DFT results

PdGeS3 (C2/m, No. 12), germanium on the palladium site
functional: r²SCAN+rVV10 with HSE06 band edges
remark: further charges may be stable
(+2/+1) double donor level above the valence band: 0.08 eV
(+2/+1) double donor level below the conduction band: 2.14 eV
(+1/0) donor level above the valence band: 0.86 eV
(+1/0) donor level below the conduction band: 1.37 eV

aluminium selenide (Cc, No. 9), selenium self-interstitial
functional: hybrid DFT (HSE06)
(+2/0) transition level above the valence band: 0.42 eV
(+2/0) transition level below the conduction band: 2.55 eV
(0/-2) transition level above the valence band: 2.45 eV
(0/-2) transition level below the conduction band: 0.52 eV

IGZO (P2/m, No. 10), substitutional magnesium impurity at the zinc site paired with a substitutional nitrogen impurity at the oxygen site, an ordered alloy
functional: PBE0
remark: Mg_Zn–N_O(+4) has rearranged away from the named sites; Mg_Zn–N_O(+4) may not be converged
(+4/0) transition level above the valence band: 1.30 eV

K4BeP2 (R-3m, No. 166), substitutional barium impurity at the potassium site, site 6c at 0 0 0.21
functional: hybrid DFT (HSE06)
remark: further charges may be stable
(+1/0) donor level above the valence band: 1.81 eV
(+1/0) donor level below the conduction band: 0.08 eV

Zn2GeSiP4 (I-4, No. 82), substitutional aluminum impurity at the zinc site, site 2a at 0 0 0
functional: r²SCAN with HSE06 band edges
(+1/0) donor level above the valence band: 1.83 eV
(+1/0) donor level below the conduction band: 0.05 eV

Ge2As2Se5 (P-3m1, No. 164), selenium-site vacancy, site 2d at 1/3 2/3 0.41
functional: DD-RSH-CAM
remark: further charges may be stable; By its imaginary polar vibration the perfect crystal would distort at 0 K, and these numbers are for the undistorted form
(+2/0) transition level above the valence band: 0.31 eV
(+2/0) transition level below the conduction band: 0.31 eV

CsSbH2Cl8 (P-1, No. 2), antimony self-interstitial
functional: hybrid DFT (HSE06)
remark: further charges may be stable
(0/-1) acceptor level above the valence band: 2.63 eV
(0/-1) acceptor level below the conduction band: 0.76 eV

AgCuHgSiSe4 (I-4, No. 82), selenium-site vacancy
functional: DD-RSH-CAM
(+2/0) transition level above the valence band: 0.59 eV
(+2/0) transition level below the conduction band: 0.53 eV

K3P6N11 (P4132, No. 213), interstitial hydrogen atom
functional: hybrid DFT (HSE06)
(+1/-1) transition level above the valence band: 3.11 eV
(+1/-1) transition level below the conduction band: 2.29 eV

BaHgSe2 (Pmc21), Mn on Hg's site, site 2b at 0.5 0.14 0.51
functional: r²SCAN+rVV10 with HSE06 band edges
(+2/+1) double donor level above the valence band: 0.07 eV
(+2/+1) double donor level below the conduction band: 1.49 eV
(+1/0) donor level above the valence band: 0.35 eV
(+1/0) donor level below the conduction band: 1.22 eV

amorphous Al2O3, La on Al's site, mean over sites
functional: hybrid DFT (HSE06)
remark: this method failed its lab check; a learned potential made the glass; often metastable; the carrier often lies away from the defect
(0/-1) acceptor level above the valence band: 5.59 eV
(0/-1) acceptor level below the conduction band: -0.13 eV

rubidium bisulfate (Pc, No. 7), oxygen-site vacancy
functional: hybrid DFT (HSE06)
remark: further charges may be stable
(+2/+1) double donor level above the valence band: 1.09 eV
(+2/+1) double donor level below the conduction band: 6.28 eV
(+1/0) donor level above the valence band: 1.52 eV
(+1/0) donor level below the conduction band: 5.85 eV

K3(SeO4)F (I4/mcm, No. 140), fluorine on the oxygen site
functional: r²SCAN with HSE06 band edges
(+1/0) donor level above the valence band: 2.61 eV
(+1/0) donor level below the conduction band: 3.60 eV
(0/-1) acceptor level above the valence band: 3.16 eV
(0/-1) acceptor level below the conduction band: 3.05 eV

2H-MoSe2 (P63/mmc), Fe on Mo's site
functional: hybrid DFT (HSE06)
remark: further charges may be stable
(0/-1) acceptor level above the valence band: 0.72 eV
(0/-1) acceptor level below the conduction band: 0.69 eV
(-1/-2) double acceptor level above the valence band: 1.02 eV
(-1/-2) double acceptor level below the conduction band: 0.39 eV

Na2PtSe2 (Cmc21, No. 36), platinum on the sodium site, site 4a at 0 0.06 0
functional: r²SCAN with HSE06 band edges
(+1/0) donor level above the valence band: 0.60 eV
(+1/0) donor level below the conduction band: 1.23 eV
(0/-1) acceptor level above the valence band: 1.24 eV
(0/-1) acceptor level below the conduction band: 0.59 eV

Sr3W2O9 (C2/c, No. 15), substitutional niobium impurity at the tungsten site
functional: hybrid DFT (HSE06)
(+2/+1) double donor level above the valence band: 0.66 eV
(+2/+1) double donor level below the conduction band: 3.64 eV
(+1/-1) transition level above the valence band: 0.96 eV
(+1/-1) transition level below the conduction band: 3.34 eV

Cu2InAlSe4 (I-4, No. 82), selenium-site vacancy
functional: hybrid DFT (HSE06)
(+2/0) transition level above the valence band: 0.24 eV
(+2/0) transition level below the conduction band: 1.22 eV

4H-silicon carbide, substitutional aluminum impurity at the silicon site paired with silicon on the carbon site
functional: DFT (r2SCAN)
(+1/0) donor level above the valence band: 0.38 eV
(0/-1) acceptor level above the valence band: 1.11 eV

ordered Sc0.125Al0.875N (Cm, No. 8), substitutional magnesium impurity at the aluminum site, site 2a at 0.51 0 0.01
functional: hybrid DFT (HSE06)
remark: further charges may be stable
(0/-1) acceptor level above the valence band: 0.82 eV
(0/-1) acceptor level below the conduction band: 4.55 eV

a-O-Zr-Si (16.7 at.% Zr and 16.7 at.% Si, balance O), substitutional boron impurity at the silicon site, mean over sites
functional: DFT (r2SCAN)
remark: the same calculation in HSE06 failed its lab check; a learned potential made the glass
(0/-1) acceptor level above the valence band: 0.40 eV

α-quartz SiO2 (P3221), Hf on Si's site next to Hf on Si's site
functional: hybrid DFT (HSE06)
(+1/0) donor level above the valence band: 0.58 eV
(+1/0) donor level below the conduction band: 7.20 eV
(0/-1) acceptor level above the valence band: 7.12 eV
(0/-1) acceptor level below the conduction band: 0.66 eV

ordered Cd0.5Zn0.5S (Pmc21, No. 26), cadmium self-interstitial
functional: hybrid DFT (HSE06)
remark: further charges may be stable
(+2/+1) double donor level above the valence band: 2.01 eV
(+2/+1) double donor level below the conduction band: 0.61 eV
(+1/0) donor level above the valence band: 2.15 eV
(+1/0) donor level below the conduction band: 0.46 eV

Sr2Bi2O7 (Imma), interstitial Bi
functional: hybrid DFT (HSE06)
(+5/+4) transition level above the valence band: 0.89 eV
(+5/+4) transition level below the conduction band: 0.78 eV

enstatite (magnesium metasilicate), silicon on the magnesium site, site 8c at 0.14 0.12 0.15
functional: DD-RSH-CAM
remark: further charges may be stable
(+2/0) transition level above the valence band: 6.43 eV
(+2/0) transition level below the conduction band: 2.78 eV

SrCuSF (P4/nmm, No. 129), sulfur-site vacancy
functional: hybrid DFT (HSE06)
(+2/+1) double donor level above the valence band: 0.57 eV
(+2/+1) double donor level below the conduction band: 2.30 eV
(+1/0) donor level above the valence band: 0.57 eV
(+1/0) donor level below the conduction band: 2.30 eV
(0/-1) acceptor level above the valence band: 2.81 eV
(0/-1) acceptor level below the conduction band: 0.06 eV

monoclinic zirconium dioxide, substitutional titanium impurity at the zirconium site paired with an interstitial fluorine atom
functional: PBE0
remark: Ti_Zr–F_i can rearrange into a lower defect
(-1/-2) double acceptor level above the valence band: 4.25 eV

Li2Mg2(SO4)3 (Pbcn, No. 60), interstitial hydrogen atom
functional: hybrid DFT (HSE06)
(+1/-1) transition level above the valence band: 4.35 eV
(+1/-1) transition level below the conduction band: 3.42 eV

Ba2SeS (R-3m), F on S's site
functional: hybrid DFT (HSE06)
remark: further charges may be stable
(+1/0) donor level above the valence band: 2.87 eV
(+1/0) donor level below the conduction band: 0.04 eV

Sr2YAlTe5 (Cmc21, No. 36), substitutional magnesium impurity at the yttrium site
functional: r²SCAN+rVV10 with HSE06 band edges
remark: further charges may be stable
(0/-1) acceptor level above the valence band: 0.27 eV
(0/-1) acceptor level below the conduction band: 1.49 eV

Bi3GaS6 (Cmc21, No. 36), bismuth on the gallium site
functional: DD-RSH-CAM
remark: further charges may be stable
(+2/+1) double donor level above the valence band: 0.68 eV
(+2/+1) double donor level below the conduction band: 1.44 eV
(+1/0) donor level above the valence band: 0.68 eV
(+1/0) donor level below the conduction band: 1.44 eV

AgCu2PS4 (Pmn21, No. 31), silver-site vacancy
functional: r²SCAN with HSE06 band edges
(0/-1) acceptor level above the valence band: 0.11 eV
(0/-1) acceptor level below the conduction band: 2.31 eV

Cd(CH4N2S)2(SCN)2·2H2O (P-1), Gd on Cd's site
functional: DD-RSH-CAM
remark: 4f levels left out
(+1/-1) transition level above the valence band: 3.68 eV
(+1/-1) transition level below the conduction band: 2.78 eV